Within r2SCAN+rVV10, Rh₂NiAl₃ (No. 123) is found to have a volume of the unit cell (Z = 1) of 76.00 Å³.